Calculations on Hf2N2S (Immm) (at 600 K) with r2SCAN meta-GGA yield a κL ∥ a (within one 100 nm grain) of 6.4 W m⁻¹ K⁻¹, an intragrain lattice thermal conductivity along b for a grain size of 100 nm of 6.5 W m⁻¹ K⁻¹ and a single-grain lattice thermal conductivity κl (c axis, 100 nm grain) of 2.2 W m⁻¹ K⁻¹. Calculations on monoclinic AcCrRuO6 (C2) with r2SCAN+U yield a formation energy of -2.28 eV/atom. With r2SCAN+rVV10, we obtain for orthorhombic C9H5NO3 (Pbcn) a me* of 3.50 m_0. With r2SCAN+rVV10, we obtain for a-Zr0.5Ti0.33Bi0.17O1.92 (remark: a learned potential made the glass) a Cahill–Pohl κ_min at room temperature of 0.97 W m⁻¹ K⁻¹, a Cahill-Pohl lower limit to the thermal conductivity at high T of 1.1 W m⁻¹ K⁻¹, a vL of 5.25 km/s and a transverse elastic wave velocity of 2.71 km/s. Calculations on tetragonal LaAu2O4 (I41/a) with r2SCAN meta-GGA yield a calculated band gap Eg of 0.00 eV. With r2SCAN meta-GGA, we obtain for orthorhombic SrAlH5 (Pbcm) an energy above the convex hull of 8 meV per atom, a cohesive energy of the solid of 2.84 eV/atom and a density of 2.74 g/cm3. With r2SCAN meta-GGA, we obtain for orthorhombic VNiPt2 (Pmmn) an elastic constant C11 of 431 GPa, an elastic constant C12 of 154 GPa, an elastic constant C13 of 203 GPa, an elastic constant C22 of 496 GPa, an elastic constant C23 of 164 GPa and an elastic constant C33 of 398 GPa. Calculations on rhombohedral K3B6O10Cl (R3m) with PBE0 yield a calculated minimum direct energy gap of 7.67 eV. With PBEsol, with HSE06's band energies, we obtain for orthorhombic LiAl3SnSb2 (Imm2) (carriers: holes) a μh (best axis, full matrix elements) of 700 cm²/Vs, a hole weighted mobility μw (mobility × DOS mass^(3/2)) of 190 cm²/Vs, a τm (holes) of 130 fs, a thermopower magnitude at a hole density of 10¹⁸ cm⁻³ from the same model of 360 μV/K, a relative contribution of acoustic modes to the resistivity of holes, to the nearest 5% of 20 % and a hole density-of-states effective mass (HSE06 bands) of 0.43 m_0. With r2SCAN + SOC, we obtain for negative charge carriers (e⁻) in tetragonal Ag2CuAsS4 (I-4) (remark: The undoped crystal's own electrons and holes change the coefficient by 10 μV/K or more up to 10¹⁸ per cm³ at 600 K and up to 10¹⁹ at 900 K, and the second set's often at heavier doping and lower temperature too. Those values hang on the gap, and on giving electrons and holes the same relaxation time. r2SCAN usually makes a gap too narrow. HSE06 gives these bands a gap of 1.34 eV) a peak τ-scaled power factor σS²/τ at room temperature of 5.1 ×10¹⁰ W/(m K² s), a peak τ-scaled power factor σS²/τ at 600 K of 16 ×10¹⁰ W/(m K² s) and a peak τ-scaled power factor σS²/τ at 900 K of 26 ×10¹⁰ W/(m K² s). With r2SCAN+rVV10, we obtain for AgZrCl6 (C2/m) a shortest Zr–Cl distance of 2.41 angstrom and a shortest Ag–Cl distance of 2.48 angstrom. Calculations on orthorhombic Fe6MnPdB4 (Amm2) with r2SCAN+rVV10 yield a calculated band gap Eg of 0.00 eV. With r2SCAN meta-GGA, we obtain for BaScAgS2Se (Cmcm) (at 2 GPa) a lowest optical phonon frequency at Γ (imaginary shown as negative) of 46.28 1/cm, a direction-averaged optical dielectric constant of 6.957 and a mean long-wavelength refractive index of 2.638. With r2SCAN + SOC, we obtain for triclinic BaAg2SnSe3S (P1) (remark: The undoped crystal's own electrons and holes change the coefficient by 10 μV/K or more up to 10¹⁸ per cm³ at 600 K and up to 10¹⁹ at 900 K, and the second set's often at heavier doping and lower temperature too. Those values hang on the gap, and on giving electrons and holes the same relaxation time. r2SCAN usually makes a gap too narrow. HSE06 gives these bands a gap of 0.98 eV) an intrinsic carrier concentration ni at room temperature of 2.6e+14 cm^-3, an intrinsic carrier concentration ni at T = 600 K of 1.1e+17 cm^-3 and an intrinsic carrier concentration ni at T = 900 K of 1.3e+18 cm^-3. Calculations on P-3m1 TiSe2(0001) on Fm-3m AgCl(110), lattice match 2 with r2SCAN+rVV10 (remark: this method failed a lab check: work of separation) yield a W_sep of 0.426 J/m2. Calculations on rhombohedral Li3Y3PaS8 (R-3m) with r2SCAN meta-GGA yield an electron DOS effective mass of 0.50 m_0, a Nc at room temperature of 8.9e+18 cm^-3, an energy separation to the next conduction band of the same spin of 0.04 eV, a separation between the spin-up and spin-down conduction band minima of 0.09 eV, a hole effective mass mp* of 32 m_0 and a density of states effective mass of holes of 8.8 m_0. Calculations on cubic YCrF6 (Fm-3m) with r2SCAN+U and HSE06 (remark: has imaginary modes) yield an electronic contribution to the dielectric constant of 2.03, a refr. index of 1.43, a n_max − n_min of 0.000, a reflectance in the transparent region below the gap of 0.031, an optical polarizability of 8.29 Å³ per formula unit and a largest ωLO among the polar modes of 670 1/cm. Calculations on monoclinic PtGeSe3 (C2/m) with HSE06 + SOC yield a Seebeck coefficient at zero doping and T = 900 K of -341 μV/K. With HSE06 hybrid DFT, we obtain for I-42d CuInSe2(110) covered by P-4m2 AlGaAs2(100) [zincblende (110)] (remark: not checked against measurements) a VBM of AlGaAs2 relative to CuInSe2 of 0.03 eV and a CBM of AlGaAs2 relative to CuInSe2 of 1.06 eV. With HSE06 hybrid DFT, we obtain for orthorhombic KSrTaTcO6 (Cmmm) a calculated band gap Eg of 2.96 eV. With r2SCAN meta-GGA, we obtain for hexagonal BaMg6Ga4 (P-6m2) a bulk elastic modulus of 46 GPa. With r2SCAN meta-GGA, we obtain for Ba3MgSi2 (Ibam) a r.m.s. amplitude of vibration of silicon parallel to the a axis at 298 K of 0.115 angstrom, a b-axis RMS displacement of Si at 298 K of 0.123 angstrom and a √⟨u_c²⟩ of Si at 298 K of 0.122 angstrom. Calculations on C on Si's site next to Mg on Si's site in α-quartz SiO2 (P3221) with HSE06 hybrid DFT (remark: the host may rearrange around C_Si–Mg_Si(+1); C_Si–Mg_Si can rearrange into a lower defect; the host may rearrange around Mg_Si(+1); a lower state of Mg_Si(+1) may be missing) yield a complex binding energy (energy released on pairing) for (C_Si–Mg_Si)^+ from C_Si^0 + Mg_Si^+ of 1.59 eV. Calculations on tetragonal CaCo2As2 (I4/mmm) with r2SCAN meta-GGA yield a density of 6.32 g/cm3, a cohesive energy of the solid of 4.04 eV/atom and a DOS at EF of 0.43 per eV per atom.